Computed values

MnPd₃Ni₁₂ (space group P4/mmm, no. 123)
functional: HISS
cell volume V (Z = 1): 205.9 Å³

K₄BeP₂ (space group R3̄m, no. 166)
functional: PET-OMAD-S (machine-learned potential)
unit cell volume (hexagonal axes): 656.7 Å³
number of formula units Z: 3